Calculated properties

## La$_4$BiSbAs$_2$ in P2/m
r²SCAN+rVV10 results
C11: 108 GPa
C12: 33.2 GPa
C13: 45.9 GPa
C22: 108 GPa
C23: 46.1 GPa
C33: 97.7 GPa